Calculated properties

Task: estimate the WC result for Hg₄Se₃S (space group P4̄3m).
Answer: ΔE_mix vs. F4̄3m HgS and F4̄3m HgSe 3.970 meV per atom